Calculations on Al4CuCo5WTi (Pmmm, orthorhombic) with PBEsol+DMFT yield a largest lasting moment of a d shell in the paramagnet of 0.332 μB, a largest instantaneous moment of a d shell of 1.587 μB and a mass enhancement of the quasiparticles of 1.452. With PBEsol+DMFT, we obtain for TiZrSi (P-62m, hexagonal) a largest lasting moment of a d shell in the paramagnet of 0.126 μB, a largest instantaneous moment of a d shell of 1.630 μB and a mass enhancement of the quasiparticles of 1.105. With PBEsol+DMFT, we obtain for Ga4Mn2Sc (I4/mmm, tetragonal) a largest lasting moment of a d shell in the paramagnet of 2.437 μB and a largest instantaneous moment of a d shell of 2.955 μB. Calculations on cobalt incorporated on the aluminum sublattice in MnAl (manganese aluminum) (Pm-3m, cubic) (substitution level 1/16) with PBEsol+DMFT yield a largest lasting moment of a d shell in the paramagnet of 2.676 μB and a largest instantaneous moment of a d shell of 3.045 μB. With PBEsol+DMFT, we obtain for RhLaSiN (P4/nmm, tetragonal) a largest lasting moment of a d shell in the paramagnet of 0.047 μB, a largest instantaneous moment of a d shell of 1.161 μB and a mass enhancement of the quasiparticles of 1.022. Calculations on Ni3MnSc2 (Cmmm, orthorhombic) (uniaxially strained by +1.6% along [001]) with PBEsol+DMFT yield a largest lasting moment of a d shell in the paramagnet of 3.394 μB and a largest instantaneous moment of a d shell of 3.565 μB. Calculations on CrHf4N5 (R-3m, rhombohedral) with PBEsol+DMFT yield a largest lasting moment of a d shell in the paramagnet of 2.213 μB and a largest instantaneous moment of a d shell of 2.612 μB. With PBEsol+DMFT, we obtain for AlSn2Ni2 (P-3m1, trigonal) a largest lasting moment of a d shell in the paramagnet of 0.047 μB, a largest instantaneous moment of a d shell of 0.931 μB and a mass enhancement of the quasiparticles of 1.120.